Simulation summary

crystal & space group & method & distance to the next valence band [eV] \\
\hline
Sr$_{2}$(O$_{2}$)F$_{2}$ & No. 12 & r²SCAN & 0.22 \\
KTaS$_{5}$ & No. 14 & r²SCAN & 0.00 \\
HgPdCl$_{6}$ & No. 163 & r²SCAN+rVV10 & 0.00 \\
RbKCrO4 & P21/m & r²SCAN & 0.01 \\
Na$_{2}$Mg$_{3}$H$_{8}$ & No. 12 & r²SCAN & 0.16 \\
Rb2PbCdCl6 & Fm-3m & r²SCAN+rVV10 & 1.21 \\
BaZn$_{2}$O$_{3}$ & No. 71 & r²SCAN & 0.26 \\
Ca$_{2}$ZrTiGe$_{2}$O$_{10}$ & No. 2 & r²SCAN & 0.11 \\